Formula & Symmetry & Method & Remark & Result \\
\hline
BPtRh2Sc & P4/mmm, no. 123 & HSE06 & - & conventional cell volume 69.59 Å³; number of formula units Z 1; volume per atom 13.92 Å³ \\
In9Ir4Y11 & Cmmm, no. 65 & r²SCAN & - & conventional cell volume (48 atoms) 1169 Å³ \\
Nb8Ru & I4/mmm, no. 139 & PBEsol & - & conventional cell volume (Z = 2) 304.3 Å³; volume per atom 16.91 Å³ \\
Ag2Cl6Re & R-3, no. 148 & rVV10 & not the ground state & conventional cell volume (hexagonal axes, Z = 3) 630.2 Å³; volume per atom 23.34 Å³ \\
BaBe3O4 & P-62c, no. 190 & r²SCAN & - & conventional cell volume (16 atoms) 172.8 Å³ \\
CuNi3O4 & I4/mmm, no. 139 & r²SCAN+U & - & conventional cell volume (Z = 2) 146.7 Å³ \\
HfTi3Zn4 & P4/mmm, no. 123 & MACE-MPA-0 (machine-learned potential) & - & conventional cell volume 128.8 Å³; number of formula units Z 1; volume per atom 16.10 Å³ \\
Au7Cd2Ga2 & C2/m, no. 12 & HSE06 & - & conventional cell volume (Z = 2) 411.7 Å³ \\